DFT-r2SCAN predicts that trigonal BaScAu₂Ga₂ [P-3m1] has a conventional cell volume of 138.6 Å³, a number of atoms in the cell of 6 and a volume per atom of 23.11 Å³.
DFT-r2SCAN gives orthorhombic Hf₂Ta₂O₉ [Amm2] a conventional cell volume of 362.4 Å³ and a number of atoms in the cell of 26.
DFT-PBEsol gives TiMoCo6 [I4/mmm] a conventional cell volume of 175.7 Å³ and a number of formula units Z of 2.
PBE+D3(BJ) predicts that rhombohedral BaHgF₂Cl₂ [R-3m] has a conventional cell volume (hexagonal axes) of 462.0 Å³ and a number of atoms in the cell of 18.
PET-OMat-S (machine-learned potential) predicts that monoclinic Ru₂Co [C2/c] has a conventional cell volume of 152.4 Å³ and a number of formula units Z of 4.
DFT-r2SCAN predicts that Mn2B [Cmcm] has a conventional cell volume of 121.0 Å³ and a number of atoms in the cell of 12.
PET-OMat-S (machine-learned potential) gives TiHfCN [P4/mmm] a conventional cell volume of 44.68 Å³ and a number of formula units Z of 1.
SevenNet-0 (machine-learned potential) predicts that SnWO5 [I4mm] has a conventional cell volume of 271.2 Å³ and a number of atoms in the cell of 14.
GFN1-xTB (tight binding) gives zinc-blende Si₀.₅Ge₀.₅ a conventional cell volume of 185.2 Å³ and a number of atoms in the cell of 8.
PET-OMat-S (machine-learned potential) predicts that rhombohedral Li₈VO₆ [R-3] has a conventional cell volume (hexagonal axes, Z = 3) of 377.5 Å³.
r2SCAN+SOC predicts that TiMo3 [Fm-3m] has a conventional cell volume of 248.9 Å³, a number of atoms in the cell of 16 and a volume per atom of 15.56 Å³.
PET-OMAD-S (machine-learned potential) gives orthorhombic GeB [Iba2] a conventional cell volume of 212.8 Å³ and a number of formula units Z of 8.
DFT-PBE predicts that orthorhombic Co₄Pt [Pnma] has a conventional cell volume (Z = 4) of 238.8 Å³ and a volume per atom of 11.94 Å³.
DFT-r2SCAN predicts that hexagonal ReFe₃ [P6₃/mmc] has a conventional cell volume (8 atoms) of 88.36 Å³.
DFT-r2SCAN gives tetragonal Co₂NiGe [P4/mmm] a conventional cell volume of 45.56 Å³, a number of formula units Z of 1 and a volume per atom of 11.39 Å³.
DFT-r2SCAN gives Nb3Ru [P4/mmm] a conventional cell volume (4 atoms) of 67.37 Å³.
PET-MAD-S 1.6 (machine-learned potential) gives rhombohedral V₂MoN₃ [R32] a conventional cell volume (hexagonal axes, 18 atoms) of 162.9 Å³ and a volume per atom of 9.052 Å³.
DFT (LDA) gives monoclinic ordered Ba₀.₂Sr₀.₈O [C2/m] a conventional cell volume (20 atoms) of 339.7 Å³.
PET-OMAD-S (machine-learned potential) predicts that CaCu4As2 [R-3m] has a conventional cell volume (hexagonal axes) of 324.8 Å³, a number of formula units Z of 3 and a volume per atom of 15.47 Å³.
PET-OMAD-S (machine-learned potential) predicts that hexagonal Ti₂MoAlC₂ [P6₃mc] has a conventional cell volume of 145.6 Å³ and a number of formula units Z of 2.
HISS gives rhombohedral SrCu₄P₂ [R-3m] a conventional cell volume (hexagonal axes) of 333.5 Å³ and a number of atoms in the cell of 21.
r2SCAN+rVV10 predicts that tetragonal Mg₂PoSe [I-42d] has a conventional cell volume (Z = 4) of 492.0 Å³.
r2SCANh gives hexagonal NaNb₃O₅F₆ [P6₃22] a conventional cell volume of 456.9 Å³ and a number of atoms in the cell of 30.
DFT (LDA) predicts that monoclinic VZnBr₄ [C2/m] (remark: not the ground state) has a conventional cell volume of 284.1 Å³ and a number of atoms in the cell of 12.